According to r²SCAN, monoclinic SrGa7 [C2/m, #12] has a reflectance (450 nm) of 70 %, a reflectance (550 nm) of 70 %, a reflectance (633 nm) of 70 % and a reflectance (650 nm) of 70 %.

According to r²SCAN, orthorhombic Ca3MgGa [Cmcm, #63] has a reflectance (450 nm) of 51 %, a reflectance (550 nm) of 56 %, a reflectance (633 nm) of 63 % and a reflectance (650 nm) of 65 %.

According to r²SCAN, Sc8C3OS3 [R-3m] has a reflectance (450 nm) of 35 %, a reflectance (550 nm) of 34 %, a reflectance (633 nm) of 28 % and a reflectance (650 nm) of 28 %.

At the r²SCAN level, tetragonal Y5Cu2Te [I4/mcm, #140] shows a reflectance (450 nm) of 40 %, a reflectance (550 nm) of 50 %, a reflectance (633 nm) of 49 % and a reflectance (650 nm) of 50 %.

At the r²SCAN level, YRuZn [Imma] shows a reflectance (450 nm) of 55 %, a reflectance (550 nm) of 59 %, a reflectance (633 nm) of 61 % and a reflectance (650 nm) of 61 %.

According to r²SCAN, monoclinic Mg2AgZnGa [P21/m, #11] has a reflectance (450 nm) of 75 %, a reflectance (550 nm) of 72 %, a reflectance (633 nm) of 71 % and a reflectance (650 nm) of 71 %.

At the r²SCAN level, Sc4Pt2AgGa [R-3m] shows a reflectance (450 nm) of 31 %, a reflectance (550 nm) of 31 %, a reflectance (633 nm) of 42 % and a reflectance (650 nm) of 45 %.

According to r²SCAN, Nb2RuAl3 [P63/mmc] has a reflectance (450 nm) of 53 %, a reflectance (550 nm) of 52 %, a reflectance (633 nm) of 55 % and a reflectance (650 nm) of 55 %.

At the r²SCAN level, Ag5In2Ga4 [C2/m] shows a reflectance (450 nm) of 76 %, a reflectance (550 nm) of 77 %, a reflectance (633 nm) of 78 % and a reflectance (650 nm) of 78 %.

At the r²SCAN level, tetragonal LaNb2Al4 [I4/mmm, #139] shows a reflectance (450 nm) of 56 %, a reflectance (550 nm) of 51 %, a reflectance (633 nm) of 48 % and a reflectance (650 nm) of 49 %.

At the r²SCAN level, Cu2O [Imma] shows a reflectance (450 nm) of 36 %, a reflectance (550 nm) of 32 %, a reflectance (633 nm) of 29 % and a reflectance (650 nm) of 28 %.

According to r²SCAN, tetragonal Sc2Ru5B2As [P4/mbm, #127] has a reflectance (450 nm) of 46 %, a reflectance (550 nm) of 45 %, a reflectance (633 nm) of 48 % and a reflectance (650 nm) of 48 %.

According to r²SCAN, cubic Sc6Zn2ON [Fm-3m, #225] has a reflectance (450 nm) of 53 %, a reflectance (550 nm) of 54 %, a reflectance (633 nm) of 51 % and a reflectance (650 nm) of 53 %.

At the r²SCAN level, tetragonal PdPt6Cu [P4/mmm, #123] shows a reflectance (450 nm) of 69 %, a reflectance (550 nm) of 75 %, a reflectance (633 nm) of 77 % and a reflectance (650 nm) of 77 %.

According to r²SCAN, orthorhombic Nb14RuPt [Cmmm, #65] has a reflectance (450 nm) of 58 %, a reflectance (550 nm) of 64 %, a reflectance (633 nm) of 67 % and a reflectance (650 nm) of 67 %.

According to r²SCAN, rhombohedral LaMg2Pd4Zn [R-3m, #166] has a reflectance (450 nm) of 49 %, a reflectance (550 nm) of 58 %, a reflectance (633 nm) of 71 % and a reflectance (650 nm) of 72 %.